- trigonal AlW (space group P3m1): DFT-PBEsol volume of the unit cell (Z = 3) 93.49 Å³, volume per atom 15.58 Å³
- Li2Cd2PSb (space group R3m): DFT-PBEsol volume of the unit cell (hexagonal axes) 383.0 Å³, number of formula units Z 3